Simulation summary

V2SiO5 in #2 by r²SCAN+U => density 4.17 g/cm³, energy above competing phases 14 meV/atom
NiCu2SiO5 in #12 by r²SCAN+U => density 4.81 g/cm³, energy above competing phases 25 meV/atom
ScAsS3 in #36 by rev-vdW-DF2 => density 3.35 g/cm³, energy above competing phases 46 meV/atom
Bi8Y7Sr16SiO48 in #1 by r²SCANh => density 6.33 g/cm³, energy above competing phases 44 meV/atom
Ti3Mo3B4 in Amm2 by r2SCAN => density 6.94 g/cm³, energy above competing phases 8 meV/atom, cohesive energy 6.27 eV/atom, states at Fermi level 0.27 per eV per atom
Sc2Mg2Ba3As2O5 in #139 by r2SCAN => density 4.97 g/cm³, cohesive energy 5.33 eV/atom
Li2NiIn2O5 in C2/c by r2SCAN => density 6.14 g/cm³, energy above competing phases 20 meV/atom, cohesive energy 4.45 eV/atom
AlPtSr2O6 in #2 by r2SCAN => density 7.11 g/cm³